Calculated properties

OsOF5 in Pna21, 189Os Mössbauer spectrum; r2SCAN+rVV10; isomer shift δ at the Os site referred to the iridium-189 source -1.81 mm/s